Computed values

crystal, symmetry, functional, remark, result
AsGaInP, Pmn2_1, MACE-MPA-0 (machine-learned potential), -, unit-cell volume 201.0 Å³; number of atoms in the cell 8
Ta6TiW, Pm-3, DFT-PBEsol, -, unit cell volume 140.4 Å³; number of atoms in the cell 8; volume per atom 17.55 Å³
B90Ta44W, C2/m, DFT-r2SCAN, -, volume of the conventional unit cell 2457 Å³; number of atoms in the cell 270
Ga4NSbPAs, I-4, DFT-HSE06, -, volume of the unit cell (16 atoms) 319.7 Å³
AuCZr2, Cmcm, DFT-r2SCAN, -, conventional cell volume (16 atoms) 266.4 Å³
Br6PdSr, R-3m, mBEEF, -, "volume of the conventional unit cell (hexagonal axes, Z = 3) 864.3 Å³"
CeNi2, I4/mmm, DFT-PBE, -, unit cell volume 203.8 Å³; number of atoms in the cell 12
zincblende Si0.5Ge0.5, -, DFT-r2SCAN, -, unit cell volume (8 atoms) 170.5 Å³
AlCdInSe4, I-4, DFT-PBEsol, -, cell volume V (14 atoms) 370.9 Å³
SnTaSe2Te2, Cm, PBE+D3(BJ), -, unit cell volume 615.5 Å³; number of formula units Z 4
BiCa2FeO6, C2/m, DFT-PBEsol, not the ground state; doubtful, cell volume V (Z = 2) 248.3 Å³
Zn4HfSiO8, I-4, DFT-PBEsol, -, unit cell volume 347.2 Å³; number of atoms in the cell 28
WMo2, Fmmm, DFT-PBEsol, -, unit-cell volume 185.9 Å³; number of formula units Z 4
Au2O4Zn, Fddd, DFT-r2SCAN, -, volume of the conventional unit cell 766.1 Å³; number of atoms in the cell 56; volume per atom 13.68 Å³
SbTl, C2/m, r2SCAN+rVV10, -, volume of the conventional unit cell (8 atoms) 252.0 Å³
As3CuHf2, P-4m2, DFT-r2SCAN, -, unit cell volume (6 atoms) 108.2 Å³
IrRuRh3Pt2, Cm, PET-OMAD-S (machine-learned potential), -, cell volume 195.2 Å³; number of formula units Z 2; volume per atom 13.94 Å³
Sr7Hg8CdS16, P-1, HSEsol, -, unit cell volume 849.6 Å³; number of atoms in the cell 32
BiSb3Se6, R3m, revPBE+D3, -, "unit-cell volume (hexagonal axes, Z = 3) 844.7 Å³"
CaInP, P3m1, BLYP+D3, -, cell volume V (Z = 1) 79.33 Å³
Ba2Pd2SiGe5, Amm2, SevenNet-0 (machine-learned potential), -, volume of the unit cell 439.6 Å³; number of formula units Z 2
AlCo5Ti4, P4/mmm, DFT-PBEsol, -, volume of the unit cell 123.7 Å³; number of formula units Z 1
BaLaO4V, Cmcm, DFT-PBEsol, -, unit cell volume (Z = 4) 386.6 Å³
vacancy-ordered double perovskite Cs2SnBr6, Fm-3m, PET-MAD-S 1.6 (machine-learned potential), -, unit cell volume 1312 Å³; number of formula units Z 4